| compound | space group | system | theory | remark | result |
|---|---|---|---|---|---|
| NpAs2 | P4/nmm | neutral As-site vacancy (5-fold site), 24-atom cell | DFT (PBEsol) | - | N(E) within ~0.4 eV of EF 2.033 states/eV per atom; DOS spin polarization near EF 81.38 %; net spin magnetisation per cell 25.2 μB; maximum site-projected spin moment 3.050 μB |
| ScZrSn | P4/nmm | - | r2SCAN meta-GGA | - | r.m.s. velocity on the Fermi surface 3.58 10⁵ m/s; plasma energy along the a direction 3.18 eV; b-axis plasma frequency 3.18 eV; c-axis plasma energy ħω_p 1.43 eV |
| 1T-TiSSe | - | - | DFT-LDA | doubtful: the k-mesh, or the interpolation on it, may be too coarse | N(E) within ~0.2 eV of EF 0.266 states/eV per atom |
| plattnerite (PbO2) | - | +2.4% biaxial strain in the (100) plane | vdW-DF3-opt1 | - | lowest q = 0 optical phonon frequency ν_opt (minus sign if imaginary) 80.66 1/cm |
| Pd7Sb | Fm-3m | - | DFT (PBEsol) | - | N(E) within ~0.2 eV of EF 1.187 states/eV per atom; Voigt–Reuss–Hill shear modulus 44.32 GPa; Hill Young's modulus EH 123.5 GPa; c11 222.6 GPa; c12 177.6 GPa; c44 69.60 GPa |
| BaScHO2 | P3221 | - | r2SCAN meta-GGA | - | average Bader volume per Ba atom 23.4 Å3; average Bader volume per Sc atom 8.9 Å3; average Bader volume per O atom 14.5 Å3; average Bader volume per H atom 10.6 Å3 |
| BaGaF5 | P212121 | S replacing F, site 4a at 0.02 0.86 0.0, in the growth that favours it most | r2SCAN with HSE06 band edges | further charges may be stable | energy of formation for net charge +3 with the electron chemical potential at the VBM -6.33 eV; energy of formation for net charge +2 with the electron chemical potential at the VBM -3.45 eV; energy of formation for net charge +1 with the electron chemical potential at the VBM -1.04 eV; energy of formation for net charge 0 with the electron chemical potential at the VBM 2.43 eV; energy of formation for net charge -1 with the electron chemical potential at the VBM 6.72 eV |
| CS2 | P42/mnm | +2.25% biaxial strain in the (001) plane | DFT-LDA | - | lowest q = 0 optical phonon frequency ν_opt (minus sign if imaginary) 34.30 1/cm |
| Cd2CoBr6 | P-31m | - | HSE06 hybrid DFT | - | maximum magnitude of the atomic-sphere moment μ(Co) 2.69 μB |
| BiSbSe3 | P2/m | - | rVV10 | - | bulk elastic modulus 39 GPa |
| Ce2MgN2Se2 | C2/m | - | r2SCAN meta-GGA | - | atomic volume 19 Å3/atom |
| ZnTe | - | Mo interstitial defect, in the growth that favours it most | r2SCAN+rVV10 with HSE06 band edges | - | formation energy for EF in the middle of the band gap 4.03 eV |
| RhInSb | F-43m | - | r2SCAN meta-GGA | - | ΔEf -0.4 eV per atom |
| Ca2NiMnCm2O8 | Cm | - | HSE06 hybrid DFT | - | calculated Eg^dir 2.84 eV; calculated band gap with SOC 2.64 eV |
| FePtCl6·6H2O | P-1 | - | r2SCAN+U+rVV10 | - | Js 0.14 T |
| PtNO2F6 | Cmmm | -0.8% uniaxial strain along [010] | HSE06+D3(BJ) | - | magnetic moment 0.1 μB/atom |